Simulation summary

- Zn2SiO4-II, 2p3/2 core orbital of silicon: HSE binding energy from the valence band top 98.36 eV
- CuAu-ordered CuInS2 in P-4m2, In 3d core level, reference: indium, in space group 139: r²SCAN binding energy from the valence band top 444.80 eV, binding energy shift 0.90 eV, initial state part of the shift 0.19 eV, screening part of the shift 0.71 eV
- Ca3CuRhO6 in C2/c, #15, 1s core orbital of oxygen: HSE binding energy from the valence band top 527.05 eV
- γ-WO3, 1s core orbital of oxygen: HSE binding energy from the valence band top 526.76 eV
- Al7BN8 in Cm, #8, 1s core orbital of boron, reference: ZrB2, in space group 191: r²SCAN binding energy from the valence band top 189.30 eV, binding energy shift 1.40 eV, initial state part of the shift -0.08 eV, screening part of the shift 1.49 eV
- InVO4 in Cmcm, #63, 2p3/2 core orbital of vanadium: HSE binding energy from the valence band top 513.88 eV
- LaTiNbO6 in C2, #5, 3d5/2 core orbital of lanthanum: HSE binding energy from the valence band top 827.18 eV
- orthorhombic Al2Mo3O12, 3d5/2 core orbital of molybdenum: HSE binding energy from the valence band top 228.63 eV
- ZrMo2O8 in C2/m, #12, 3d5/2 core orbital of molybdenum: HSE binding energy from the valence band top 228.33 eV
- bismuthinite (Bi2S3) in Pnma, Bi 4f core level, reference: bismuth, in space group 166: r²SCAN binding energy from the valence band top 157.27 eV, binding energy shift 0.27 eV, initial state part of the shift -0.22 eV, screening part of the shift 0.49 eV
- ordered Ga1.5Al0.5O3 in R-3, #148, 2p3/2 core orbital of aluminum: HSE binding energy from the valence band top 70.87 eV
- chalcopyrite AgGaSe2, 2p core orbital of gallium, reference: gallium, in space group 64: r²SCAN binding energy from the valence band top 1117.04 eV, binding energy shift 0.64 eV, initial state part of the shift -0.19 eV, screening part of the shift 0.84 eV
- ZnIn4P4S in R3m, S 2p core level, reference: 2H-TaS2, in space group 194: r²SCAN binding energy from the valence band top 161.71 eV, binding energy shift 0.90 eV, initial state part of the shift 0.52 eV, screening part of the shift 0.38 eV
- Ba4Nb2O9 in P63/m, #176, 3d core orbital of barium, reference: barium, in space group 229: r²SCAN binding energy from the valence band top 778.13 eV, binding energy shift -2.37 eV, initial state part of the shift -4.29 eV, screening part of the shift 1.92 eV
- olivine-type Ca2GeO4, 1s core orbital of oxygen: HSE binding energy from the valence band top 526.53 eV
- Ta2Ni3S8 in Pbam, Ta 4f core level, reference: tantalum, in space group 229: r²SCAN binding energy from the valence band top 23.25 eV, binding energy shift 1.65 eV, initial state part of the shift 1.14 eV, screening part of the shift 0.51 eV
- Y3ScO6 in R-3, #148, 3d core orbital of yttrium, reference: yttrium, in space group 194: r²SCAN binding energy from the valence band top 154.51 eV, binding energy shift -1.29 eV, initial state part of the shift -3.71 eV, screening part of the shift 2.43 eV
- Ca2Ta2O7 in Fd-3m, Ta 4f7/2 core level: HSE binding energy from the valence band top 24.12 eV
- Ba4HfTi3O12 in I4mm, #107, 1s core orbital of oxygen, reference: IrO2, in space group 136: r²SCAN binding energy from the valence band top 527.70 eV, binding energy shift -2.30 eV, initial state part of the shift -3.47 eV, screening part of the shift 1.17 eV
- wurtzite ZnSe, 3d5/2 core orbital of selenium: HSE binding energy from the valence band top 52.59 eV
- AgPS3 in C2/m, #12, 2p core orbital of sulfur, reference: 2H-TaS2, in space group 194: r²SCAN binding energy from the valence band top 161.78 eV, binding energy shift 0.97 eV, initial state part of the shift 0.27 eV, screening part of the shift 0.69 eV
- CaSn2O3 in Pnma, #62, 1s core orbital of oxygen: HSE binding energy from the valence band top 527.91 eV
- zinc-blende GaN in F-43m, N 1s core level: HSE binding energy from the valence band top 394.70 eV
- In2WO4 in P-3m1, #164, 4f7/2 core orbital of tungsten: HSE binding energy from the valence band top 33.50 eV